First-principles data

| Formula | Space group | Theory | Result |
|---|---|---|---|
| CaMg2Ga2Sn2 | Immm | DFT-r2SCAN | cell volume V (14 atoms) 333.6 Å³; volume per atom 23.83 Å³ |
| Cd3Sb2 | P-3m1 | PET-MAD-S 1.6 (machine-learned potential) | cell volume V (5 atoms) 136.9 Å³ |
| Pt3Zr3Hf2 | P63/mcm | DFT-r2SCAN | volume of the unit cell 315.7 Å³; number of formula units Z 2; volume per atom 19.73 Å³ |
| NbTi2N3 | Immm | r²SCAN+D3(BJ)-ATM | unit cell volume 118.2 Å³; number of atoms in the cell 12 |
| ordered HgSe0.5Te0.5 | R-3m | DFT-PBEsol | unit cell volume (hexagonal axes, 12 atoms) 300.2 Å³; volume per atom 25.02 Å³ |
| SrGeO3 | Pm-3m | r²SCAN+rVV10 | unit cell volume 54.55 Å³; number of atoms in the cell 5; volume per atom 10.91 Å³ |
| CoFeMn | P3m1 | MACE-MPA-0 (machine-learned potential) | unit-cell volume (3 atoms) 32.15 Å³ |
| PaThN2 | R-3m | DFT-r2SCAN | cell volume (hexagonal axes, 12 atoms) 193.3 Å³ |
| PdRe3Ta4 | P4/mmm | DFT-r2SCAN | volume of the unit cell 130.2 Å³; number of atoms in the cell 8 |
| ZrGe7 | Pmma | DFT-r2SCAN | cell volume 1694 Å³; number of atoms in the cell 80 |
| BaNd2S4 | I-42d | DFT-r2SCAN | unit cell volume (Z = 4) 694.4 Å³; volume per atom 24.80 Å³ |
| ilmenite-type MnSnO3 | R-3 | DFT-PBEsol | unit cell volume (hexagonal axes, Z = 6) 358.3 Å³ |
| Ga2ZnSiAs4 | I-42m | SCAN+rVV10 | unit cell volume (16 atoms) 349.7 Å³; volume per atom 21.86 Å³ |
| RhLi7 | Fm-3m | DFT-r2SCAN | unit cell volume 497.5 Å³; number of atoms in the cell 32; volume per atom 15.55 Å³ |
| NbZr2Ge2 | P4/mbm | DFT-PBEsol | unit cell volume (10 atoms) 180.3 Å³ |
| GaCs3F6 | P-1 | DFT-r2SCAN | cell volume V (10 atoms) 206.8 Å³ |
| RhRu3 | Pm-3m | DFT (LDA) | volume of the unit cell (4 atoms) 52.90 Å³ |
| Y2La3Si5 | Pnma | DFT-r2SCAN | conventional cell volume (40 atoms) 965.6 Å³; volume per atom 24.14 Å³ |
| Cr2V5Ta | I4/mmm | MACE-MPA-0 (machine-learned potential) | cell volume V 216.0 Å³; number of formula units Z 2 |
| GaInTe2 | P-6m2 | PET-OMat-S+D3(BJ) (machine-learned potential) | unit cell volume 258.5 Å³; number of formula units Z 2 |
| ZnCu2Br2Cl2 | Fmm2 | r²SCAN+D4 | cell volume V (Z = 4) 643.7 Å³ |
| ScRhLi2O4 | P-3m1 | optB86b-vdW | volume of the unit cell 97.37 Å³; number of atoms in the cell 8; volume per atom 12.17 Å³ |
| WSbBi | I4/mmm | rev-vdW-DF2 | unit cell volume 306.7 Å³; number of atoms in the cell 12 |
| hexagonal LiO | P63/mmc | PET-OMAD-S (machine-learned potential) | cell volume (8 atoms) 63.82 Å³ |